DFT results

According to r2SCAN meta-GGA, chalcopyrite ZnGeP2 (I-42d) has a conventional cell volume of 318.4 Å³ and a number of formula units Z of 4.

According to HSE06 hybrid DFT, SrMg2As2 (P-3m1, no. 164) has a conventional cell volume of 124.8 Å³ and a number of atoms in the cell of 5.

At the DFT (PBE) level, CdHgZr2S6 (R32) shows a conventional cell volume (hexagonal axes) of 686.3 Å³, a number of atoms in the cell of 30 and a volume per atom of 22.88 Å³.

At the r2SCAN+rVV10 level, Na4BaTi2Si10B2O30 (P-1) shows a conventional cell volume (49 atoms) of 584.6 Å³.

According to r2SCAN+rVV10, C6H8Cl2N2Pd (P2/c) has a conventional cell volume of 424.1 Å³, a number of formula units Z of 2 and a volume per atom of 11.16 Å³.

According to r2SCAN meta-GGA, CaWN2 (P63/mmc, no. 194) has a conventional cell volume (8 atoms) of 89.76 Å³.

According to DFT (PBE), WRu (P4/mmm) has a conventional cell volume (Z = 1) of 30.00 Å³ and a volume per atom of 15.00 Å³.

At the r2SCAN+rVV10 level, YCI (C2/m) shows a conventional cell volume (12 atoms) of 294.5 Å³ and a volume per atom of 24.54 Å³.

At the r2SCAN meta-GGA level, TiAl5 (Amm2, no. 38) shows a conventional cell volume of 191.3 Å³ and a number of formula units Z of 2.

At the r2SCAN meta-GGA level, CaZnGa (Imm2, no. 44) shows a conventional cell volume (Z = 4) of 247.7 Å³ and a volume per atom of 20.64 Å³.

According to DFT-LDA, InBSb2 (P3m1) has a conventional cell volume (Z = 1) of 99.32 Å³.

According to r2SCAN+rVV10, K2CeCu2Se4 (C2/m, no. 12) has a conventional cell volume of 444.4 Å³ and a number of formula units Z of 2.

At the r2SCAN meta-GGA level, KMn4Se8 (R-3m, no. 166) shows a conventional cell volume (hexagonal axes) of 920.8 Å³ and a number of formula units Z of 3.

At the rev-vdW-DF2 level, Ti2NbC (C2/m) shows a conventional cell volume (Z = 2) of 113.0 Å³.

According to MACE-MPA-0 (machine-learned potential), Ni2PdIn2 (P3m1, no. 156) has a conventional cell volume of 85.17 Å³ and a number of formula units Z of 1.

According to MACE-MPA-0 (machine-learned potential), Li4CoAuIn2 (R3m, no. 160) has a conventional cell volume (hexagonal axes) of 391.6 Å³, a number of atoms in the cell of 24 and a volume per atom of 16.32 Å³.

According to SevenNet-l3i5 (machine-learned potential), Zn3Al2O6 (Cm, no. 8) has a conventional cell volume of 239.7 Å³ and a number of atoms in the cell of 22.

According to r2SCAN meta-GGA, Na2RuTaO6 (R-3, no. 148) has a conventional cell volume (hexagonal axes) of 751.8 Å³, a number of formula units Z of 6 and a volume per atom of 12.53 Å³.

According to AM05, cubic pyrochlore Pb2Ta2O7 has a conventional cell volume (Z = 8) of 1223 Å³.

According to r2SCAN+U, K2BaPuF8 (I-4m2, no. 119) has a conventional cell volume (Z = 2) of 419.5 Å³.

According to r2SCAN meta-GGA, CaHgTi2O6 (R3, no. 146) has a conventional cell volume (hexagonal axes, 30 atoms) of 343.2 Å³ and a volume per atom of 11.44 Å³.

At the HSE12s level, TiSi (P21/m) shows a conventional cell volume (Z = 2) of 57.98 Å³ and a volume per atom of 14.49 Å³.

According to r2SCAN meta-GGA, ScGe3 (P63/mmc, no. 194) has a conventional cell volume of 147.2 Å³ and a number of formula units Z of 2.

According to HSE06 hybrid DFT, LiCuGa2Se3S (Cm) has a conventional cell volume of 346.5 Å³ and a number of atoms in the cell of 16.